First-principles data

Ba2Pt4AgSb3 (space group P-4m2, No. 115) | DFT (r2SCAN) | interband imaginary permittivity ε″ at 3 eV 8.2 | interband imaginary permittivity ε″ at 5 eV 6.3